{"formula": "Pb4MgTi2WO12", "sg": "I4/mmm", "xc": "DFT (r2SCAN)", "titanium electric field gradient (V_zz) [×10²¹ V/m²]": -0.94, "η_Q(Ti)": 0.00, "magnitude of the Ti quadrupole coupling constant [MHz]": 5.64, "max. NQR freq. (Ti) [MHz]": 1.21, "tungsten electric field gradient (V_zz) [×10²¹ V/m²]": 20.6, "η_Q(W)": 0.00}
{"formula": "MgMn₂", "sg": "P6₃/mmc, hexagonal", "xc": "DFT (r2SCAN)", "maximum on-site magnetic moment [μ_B]": 3.72, "net magnetization [T]": 0.00, "unsigned degree of spin polarisation at E_F [%]": 0.00, "magnetic energy difference ΔE = E_other − E_FM (lowest-energy other order) [meV per magnetic atom]": -230}
{"formula": "TaSn₃S₄Se₄", "sg": "P3m1, trigonal", "xc": "HSE06+D3(BJ)", "E_f [eV per atom]": -0.4}
{"formula": "Sr₂Mg₃F₁₀", "sg": "C2/m, monoclinic", "xc": "DFT (r2SCAN)", "ΔE_hull [meV/atom]": 38, "atomisation energy per atom [eV per atom]": 5.13, "volumetric mass density [g/cc]": 3.99}
{"formula": "PbS₃O₁₀", "sg": "Pbcn, orthorhombic", "xc": "DFT (r2SCAN)", "hole mass parallel to the c-axis [mₑ]": 11, "hole effective mass along the b axis [mₑ]": 27, "effective mass of holes in the a direction [mₑ]": 30}
{"formula": "Mg₄AuGa₃", "sg": "P4/mmm, tetragonal", "xc": "DFT (r2SCAN)", "real permittivity ε′ at 633 nm": -28, "imaginary permittivity ε″ at 633 nm": 5.8}
{"formula": "CsBSe3", "sg": "Cc", "xc": "r2SCAN+rVV10", "computed bandgap [eV]": 1.9}
{"formula": "CsFeAlH6", "sg": "P312", "xc": "DFT (r2SCAN)", "electron effective mass m* [mₑ]": 1.10}
{"formula": "VMoP2", "sg": "Pmc21", "xc": "DFT-PBEsol", "remark": "without LO-TO splitting", "highest-frequency Γ mode without LO–TO splitting [cm-1]": 426}
{"formula": "Mn₂Au₆Ga", "sg": "P4₂/mnm, tetragonal", "xc": "DFT (r2SCAN)", "magnitude of m_s(Mn) with SOC [μ_B]": 4.20, "total spin magnetic moment with spin-orbit coupling [μB per formula unit]": 8.48}
{"formula": "FrBe₂BO₃F₂", "sg": "R32, rhombohedral", "xc": "HSE12", "computed largest energy gap near the Fermi level [eV]": 7.680, "computed HOMO-LUMO energy gap ΔE_HL [eV]": 7.680}
{"formula": "V4Mn2Zn3C3", "sg": "C2/c", "xc": "DFT (r2SCAN)", "computed bandgap [eV]": 0.0}